Sr6CBi2 [Fm-3m, cubic], (110) surface plane by r²SCAN => WF 2.7 eV
Ba2Al7Si [P-4m2, tetragonal], (001) surface plane, terminated by Al over AlSi by r²SCAN => WF 4.1 eV
Mg2Ni3P [R-3m, rhombohedral], (10-11) surface plane, terminated by Ni2P over Mg by r²SCAN => WF 4.7 eV
Fe3Co4 [I4/mmm, tetragonal], (001) surface plane by r²SCAN => WF 4.0 eV
Mo2Si3Ge [Amm2, orthorhombic], (010) surface plane, 6.8-Å-thick slab by PBEsol => WF 4.3 eV
ZrVSi [P4/nmm, tetragonal], (101) surface plane, terminated by Zr over Zr by r²SCAN => WF 3.4 eV
Sr2PtCuP2 [P-6m2, hexagonal], (0001) surface plane, terminated by a half-occupied layer of Sr over CuP by r²SCAN => WF 2.0 eV
titanium (Ti) [Cmcm, orthorhombic], (021) surface plane, terminated by Ti over Ti and Ti by r²SCAN => WF 4.0 eV [measured: Ti (P63/mmc): work function = 4.1 eV (polycrystal, preferred literature value)]
Sr2ZnAl3 [Cm, monoclinic], (20-1) surface plane, terminated by Sr over Al and Al by r²SCAN => WF 2.5 eV
W4O10(PO4) [P212121], (011) surface, ending in 2 O over 2 O and W2O2 by r²SCAN => WF 7.1 eV
AlZr3N2 [P6_3/mmc, hexagonal], (10-10) surface plane by r²SCAN => WF 3.3 eV
Hf2TaNbGe2 [Immm], (001) surface, 22.0 Å film by rev-vdW-DF2 => WF 3.5 eV
C14 WBe2, (10-10) surface plane, terminated by a half-occupied layer of Be over 2 Be and W2Be by r²SCAN => WF 4.8 eV
CsCl-type ScRu, (110) surface plane by r2SCAN+rVV10 => WF 4.2 eV
ScMnSi [P-62m, hexagonal], (0001) surface plane, terminated by Mn3Si2 over Sc3Si by r²SCAN => WF 4.5 eV
Ho2Ir2Si [C2/c, monoclinic], (111) surface plane by r²SCAN => WF 3.0 eV
BiNi2SnO6 [R3], (10-11) surface, ending in Bi over O by r²SCAN => WF 3.3 eV
Sc2Pt4AlGe [Amm2, orthorhombic], (010) surface plane, 3.5-Å-thick slab by r²SCAN => WF 3.2 eV
ThAl4Si2 [Cmmm], (041) surface by r²SCAN => WF 3.8 eV
ZrRuIrGa [F-43m, cubic], (111) surface plane, terminated by a half-occupied layer of Ru over Zr by r²SCAN => WF 3.6 eV
LiNbFeSn [F-43m, cubic], (110) surface plane, 4.3-Å-thick slab by HSE06 => WF 3.4 eV
La5RuSe4 [I4/m, tetragonal], (110) surface plane, 13.4-Å-thick slab by vdW-DF-cx => WF 2.9 eV
CaNiSi2, (11-20)-cut slab, film thickness ~8 Å, plane indexed on the ordered lattice, Sr replacing the outermost Ca atoms by r²SCAN => WF 3.2 eV
Sr2BiO4 [Pbam, orthorhombic], (011) surface plane by r²SCAN => WF 3.6 eV